Crystal	Symmetry	Method	Result
Mo3IrPt2	P4/mmm	rev-vdW-DF2	conventional cell volume 90.39 Å³; number of atoms in the cell 6
RbLuS2	R-3m	r2SCAN+rVV10	volume of the unit cell (hexagonal axes, 12 atoms) 308.2 Å³